Simulation summary

Formula & Space group & Method & Result \\
\hline
TlInCl6 & #5 & BEEF-vdW & cell volume V 481.3 Å³; number of atoms in the cell 16 \\
Pt3CuAl & #65 & r2SCAN & cell volume V (Z = 4) 283.2 Å³; volume per atom 14.16 Å³ \\
Ti2VNb2Cr2 & #12 & PBEsol & cell volume V 204.4 Å³; number of formula units Z 2; volume per atom 14.60 Å³ \\
cadmium diarsenide & #33 & r2SCAN & cell volume V 329.8 Å³; number of atoms in the cell 12; volume per atom 27.48 Å³ \\
In5GaSb6 & #12 & PBE & cell volume V 676.1 Å³; number of formula units Z 2; volume per atom 28.17 Å³ \\
BiScO3 & R3m & PBEsol & cell volume V (hexagonal axes) 216.1 Å³; number of formula units Z 3 \\
Cd4S3Te & #160 & r2SCAN+SOC & cell volume V (hexagonal axes, 24 atoms) 662.8 Å³; volume per atom 27.62 Å³ \\
Cs3Tm2YS6 & #12 & r2SCAN+rVV10 & cell volume V 671.8 Å³; number of atoms in the cell 24 \\
BiSbSSeTe & #12 & r2SCAN+D3(BJ) & cell volume V 579.9 Å³; number of atoms in the cell 20 \\
ErTmF6 & Fm-3m & r2SCAN & cell volume V 625.3 Å³; number of atoms in the cell 32 \\
NaSrOsSiO6 & #216 & HSE06 & cell volume V 415.6 Å³; number of formula units Z 4 \\
Zn4AsPN6 & Cm & HSE06 & cell volume V 263.8 Å³; number of atoms in the cell 24 \\
Ag5PS4I2 & Amm2 & r2SCAN & cell volume V (Z = 2) 583.5 Å³ \\
In6N3S2O & C2/m & SevenNet-l3i5 (machine-learned potential) & cell volume V (Z = 2) 399.0 Å³ \\
PbSnTe2 & P4/m & r2SCAN+rVV10 & cell volume V (Z = 4) 577.0 Å³ \\
BaLa2Se4 & #122 & HSE06 & cell volume V (Z = 4) 796.9 Å³; volume per atom 28.46 Å³ \\
CsTlMnO3 & #11 & r2SCAN+U & cell volume V (Z = 2) 269.5 Å³; volume per atom 22.46 Å³ \\
WAlS4 & #14 & PBEsol & cell volume V (Z = 2) 212.6 Å³ \\
Ta4Ge3Sn & Pm & HISS+SOC & cell volume V 150.7 Å³; number of atoms in the cell 8 \\
K2AgYbCl6 & #166 & r2SCAN+rVV10 & cell volume V (hexagonal axes) 849.3 Å³; number of formula units Z 3 \\
LiFe3Ir4 & #123 & r2SCAN & cell volume V (Z = 1) 103.8 Å³ \\
NaCl-type lanthanum monoxide & - & r2SCAN & cell volume V (Z = 4) 136.5 Å³ \\
lithium borocarbide & #194 & HSE06+D3 & cell volume V 43.32 Å³; number of atoms in the cell 6 \\
CsRb2NbSe3Te & #8 & PBEsol & cell volume V 608.6 Å³; number of formula units Z 2 \\
In3AlAs2P2 & P3m1 & r2SCAN & cell volume V 205.3 Å³; number of atoms in the cell 8 \\
C14H11FN2O3 & #9 & r2SCAN+rVV10 & cell volume V 1138 Å³; number of atoms in the cell 124; volume per atom 9.180 Å³ \\
SrAg2SiSe2S2 & #5 & r2SCAN & cell volume V 377.6 Å³; number of formula units Z 2; volume per atom 23.60 Å³ \\
MgCd4O5 & I4/m & MACE-MPA-0 (machine-learned potential) & cell volume V 257.1 Å³; number of atoms in the cell 20 \\
In2GaAlN4 & Pm & LAK & cell volume V 108.8 Å³; number of formula units Z 1; volume per atom 13.60 Å³ \\
C15 NbCo2 & #227 & rVV10 & cell volume V (Z = 8) 310.3 Å³ \\
ZrSnTe4 & #10 & r2SCAN+D3(BJ) & cell volume V (6 atoms) 194.1 Å³ \\
lithium phosphide & #191 & LDA & cell volume V 76.23 Å³; number of atoms in the cell 4 \\